Simulation summary

Within r2SCAN with HSE06 band edges, a Mg-for-Na substitution (Mg(Na)) in NaBaP3O9 (P212121, no. 19) (optimal growth conditions for forming the defect) (remark: further charges may be stable) is found to have an energy of defect formation with the Fermi level at the gap centre of 0.47 eV. Within r2SCAN with HSE06 band edges, an O interstitial defect (O(i)) in germanium-I (optimal growth conditions for forming the defect) (remark: further charges may be stable) is found to have an energy of defect formation with the Fermi level at the gap centre of 1.24 eV.